First-principles data

According to r2SCAN meta-GGA, Ti4CoZn (P4/mmm) (remark: metallic, and in good metals electrons carry most of the heat) has a B/G ratio of 1.90, a vl of 6.22 km/s, a shear wave velocity of 3.46 km/s, an average elastic wave velocity vm of 3.85 km/s, a Debye temp. of 462 K and a κ_min of 1.2 W/m-K.
According to r2SCAN+rVV10, the tantalum sulfide TaS5 (P21/m, monoclinic) (remark: metallic, and in good metals electrons carry most of the heat) has a B/G ratio of 1.86, a vl of 3.61 km/s, a shear wave velocity of 2.02 km/s, an average elastic wave velocity vm of 2.25 km/s, a Debye temp. of 241 K and a κ_min of 0.55 W/m-K.
According to r2SCAN+rVV10, Ca4P2Te (I-42d, tetragonal) has a B/G ratio of 1.63, a vl of 5.19 km/s, a shear wave velocity of 3.01 km/s, an average elastic wave velocity vm of 3.34 km/s, a Debye temp. of 338 K and a κ_min of 0.72 W/m-K.
At the r2SCAN+U level, the hafnium vanadium oxide HfV2O6 (Cm, monoclinic) shows a B/G ratio of 2.17, a vl of 6.68 km/s, a shear wave velocity of 3.57 km/s, an average elastic wave velocity vm of 3.99 km/s, a Debye temp. of 531 K and a κ_min of 1.5 W/m-K.
According to r2SCAN+U, YbNiO3 (P21/c) has a B/G ratio of 2.29, a vl of 5.87 km/s, a shear wave velocity of 3.08 km/s, an average elastic wave velocity vm of 3.45 km/s, a Debye temp. of 471 K and a κ_min of 1.4 W/m-K.
According to r2SCAN meta-GGA, the Ba-Zn-Ga-Al compound BaZn2GaAl (I4mm, tetragonal) (remark: metallic, and in good metals electrons carry most of the heat) has a B/G ratio of 1.56, a vl of 4.25 km/s, a shear wave velocity of 2.50 km/s, an average elastic wave velocity vm of 2.77 km/s, a Debye temp. of 293 K and a κ_min of 0.65 W/m-K.
At the r2SCAN meta-GGA level, the cesium potassium carbide CsKC2 (Pnma, orthorhombic) shows a B/G ratio of 2.70, a vl of 3.14 km/s, a shear wave velocity of 1.56 km/s, an average elastic wave velocity vm of 1.75 km/s, a Debye temp. of 174 K and a κ_min of 0.38 W/m-K.
According to r2SCAN meta-GGA, the Mg-Zn-Ga compound MgZn2Ga2 (I4/mmm, tetragonal) (remark: metallic, and in good metals electrons carry most of the heat) has a B/G ratio of 1.96, a vl of 4.55 km/s, a shear wave velocity of 2.51 km/s, an average elastic wave velocity vm of 2.80 km/s, a Debye temp. of 322 K and a κ_min of 0.80 W/m-K.
At the r2SCAN meta-GGA level, the Y-Ir-Zn compound YIr2Zn4 (P42/mnm, tetragonal) (remark: metallic, and in good metals electrons carry most of the heat) shows a B/G ratio of 6.26, a vl of 3.81 km/s, a shear wave velocity of 1.38 km/s, an average elastic wave velocity vm of 1.57 km/s, a Debye temp. of 184 K and a κ_min of 0.57 W/m-K.
At the r2SCAN meta-GGA level, ScMgZn (P63/mmc) (remark: metallic, and in good metals electrons carry most of the heat) shows a B/G ratio of 1.73, a vl of 5.46 km/s, a shear wave velocity of 3.12 km/s, an average elastic wave velocity vm of 3.47 km/s, a Debye temp. of 385 K and a κ_min of 0.91 W/m-K.
According to r2SCAN meta-GGA, LuCoC (P42/mmc) (remark: metallic, and in good metals electrons carry most of the heat) has a B/G ratio of 1.99, a vl of 5.03 km/s, a shear wave velocity of 2.76 km/s, an average elastic wave velocity vm of 3.08 km/s, a Debye temp. of 378 K and a κ_min of 1.0 W/m-K.
At the r2SCAN meta-GGA level, the Zr-Ti-In compound Zr6TiIn5 (P2/m, monoclinic) (remark: metallic, and in good metals electrons carry most of the heat) shows a B/G ratio of 2.25, a vl of 4.63 km/s, a shear wave velocity of 2.45 km/s, an average elastic wave velocity vm of 2.74 km/s, a Debye temp. of 292 K and a κ_min of 0.68 W/m-K.